Calculated properties

r²SCAN run on Au4GaLa2Zn3 (space group P-4m2, No. 115) (remark: metallic, and in good metals electrons carry most of the heat) finished: bulk modulus divided by modulus of rigidity = 8.97, longitudinal sound velocity vL = 3.24 km/s, transverse speed of sound = 1.01 km/s, average acoustic velocity = 1.15 km/s, θD = 124 K, κL,min = 0.39 W m⁻¹ K⁻¹
r²SCAN run on GaGeNi (space group F-43m, No. 216) (remark: metallic, and in good metals electrons carry most of the heat) finished: bulk modulus divided by modulus of rigidity = 2.65, longitudinal sound velocity vL = 4.91 km/s, transverse speed of sound = 2.46 km/s, average acoustic velocity = 2.76 km/s, θD = 335 K, κL,min = 0.91 W m⁻¹ K⁻¹
r²SCAN+U run on BiCr2O6Sr (space group P1, No. 1) finished: bulk modulus divided by modulus of rigidity = 1.65, longitudinal sound velocity vL = 6.03 km/s, transverse speed of sound = 3.49 km/s, average acoustic velocity = 3.88 km/s, θD = 510 K, κL,min = 1.4 W m⁻¹ K⁻¹
r²SCAN+rVV10 run on C18H20N2NiO4 (space group P-1, No. 2) finished: bulk modulus divided by modulus of rigidity = 2.57, longitudinal sound velocity vL = 3.60 km/s, transverse speed of sound = 1.82 km/s, average acoustic velocity = 2.04 km/s, θD = 299 K, κL,min = 0.97 W m⁻¹ K⁻¹